Simulation summary

Y3C in R-3m; optB88-vdW; electronic DOS in a window of about ±0.2 eV centered on the Fermi energy: 1.115 states/eV per atom; average Fermi velocity: 1.880 10⁵ m/s
CaPd2SiP in I4mm, -1% uniaxial strain along [100]; DFT-PBEsol; electronic DOS in a window of about ±0.2 eV centered on the Fermi energy: 0.454 states/eV per atom; energy relative to the unstrained structure: 0.732 meV atom⁻¹; σ_uniaxial (tensile > 0): -1.346 GPa
C2NbZr2 in C2/c; DFT-r2SCAN; electronic DOS in a window of about ±0.2 eV centered on the Fermi energy: 0.396 states/eV per atom
LaS2Y in R-3m; OFR2; electronic DOS in a window of about ±0.2 eV centered on the Fermi energy: 0.523 states/eV per atom; average Fermi velocity: 6.131 10⁵ m/s
CaCuLaZn in P3m1; r²SCAN+SOC; electronic DOS in a window of about ±0.2 eV centered on the Fermi energy: 0.738 states/eV per atom
Hf2S3Te in P3m1; vdW-DF3-opt2; electronic DOS in a window of about ±0.2 eV centered on the Fermi energy: 0.247 states/eV per atom
CaGaPt in P63/mmc; DFT-r2SCAN; electronic DOS in a window of about ±0.2 eV centered on the Fermi energy: 0.579 states/eV per atom; intraband plasma frequency ωp (isotropic average): 6.321 eV; in-plane Drude plasma frequency: 6.854 eV; c-axis Drude plasma frequency: 5.090 eV; bulk resistivity × MFP, directional mean: 9.941 10⁻¹⁶ Ω m²; basal-plane ρλ: 8.551 10⁻¹⁶ Ω m²
ordered Ta0.5Nb0.5Pd in P4/mmm; DFT-PBEsol; electronic DOS in a window of about ±0.2 eV centered on the Fermi energy: 0.765 states/eV per atom; shear modulus (VRH average): 83.07 GPa; Young's modulus E in the Hill approximation: 221.5 GPa; elastic stiffness coefficient c11: 271.2 GPa; elastic stiffness coefficient c12: 228.5 GPa; elastic stiffness coefficient c13: 159.3 GPa